{"formula": "CaCdO2", "sg": "No. 166", "xc": "r²SCAN", "conventional cell volume (hexagonal axes) [Å³]": 159.9, "number of atoms in the cell": 12, "volume per atom [Å³]": 13.33}
{"formula": "RbNaB2O4", "sg": "No. 11", "xc": "r²SCAN+rVV10", "conventional cell volume [Å³]": 225.9, "number of formula units Z": 2}
{"formula": "La2MgCoO6", "sg": "P21/c", "xc": "r²SCAN+U", "conventional cell volume (20 atoms) [Å³]": 240.0, "volume per atom [Å³]": 12.00}
{"formula": "MgPb3S4", "sg": "C2/m", "xc": "r²SCAN", "conventional cell volume (Z = 2) [Å³]": 392.3}
{"formula": "Zn7S4Se3", "sg": "No. 160", "xc": "MACE-MPA-0 (machine-learned potential)", "conventional cell volume (hexagonal axes, Z = 3) [Å³]": 911.1}
{"formula": "Sn2Mg2S3Se", "sg": "No. 25", "xc": "r²SCAN+SOC", "conventional cell volume [Å³]": 230.3, "number of formula units Z": 1, "volume per atom [Å³]": 28.79}
{"formula": "fluorite-type Al2Cu", "sg": "Fm-3m", "xc": "GGA-PBEsol", "conventional cell volume (12 atoms) [Å³]": 188.2}
{"formula": "AgCuGa", "sg": "No. 160", "xc": "PET-OMAD-S (machine-learned potential)", "conventional cell volume (hexagonal axes) [Å³]": 131.6, "number of formula units Z": 3, "volume per atom [Å³]": 14.62}
{"formula": "alpha-LiGaO2", "xc": "rev-vdW-DF2", "conventional cell volume (hexagonal axes) [Å³]": 109.6, "number of formula units Z": 3}
{"formula": "CsScS2", "sg": "R-3m", "xc": "PET-OMat-S (machine-learned potential)", "conventional cell volume (hexagonal axes) [Å³]": 315.1, "number of atoms in the cell": 12}
{"formula": "ordered SrNi2Si0.5Ge1.5", "sg": "No. 38", "xc": "MACE-MPA-0 (machine-learned potential)", "conventional cell volume (20 atoms) [Å³]": 356.5}
{"formula": "Pr4RuPt7", "sg": "No. 166", "xc": "r²SCAN", "conventional cell volume (hexagonal axes) [Å³]": 702.4, "number of atoms in the cell": 36}
{"formula": "MgBeZnTe3", "sg": "No. 44", "xc": "GGA-PBEsol", "conventional cell volume (Z = 2) [Å³]": 330.2, "volume per atom [Å³]": 27.52}
{"formula": "Y2PdGe2", "sg": "No. 127", "xc": "PET-MAD-S 1.6 (machine-learned potential)", "conventional cell volume (Z = 2) [Å³]": 206.2}
{"formula": "CdMg2N2", "sg": "No. 164", "xc": "PBE+D3", "conventional cell volume [Å³]": 65.23, "number of formula units Z": 1, "volume per atom [Å³]": 13.05}
{"formula": "Cu15Be", "sg": "No. 229", "xc": "r²SCAN", "conventional cell volume (Z = 2) [Å³]": 360.3}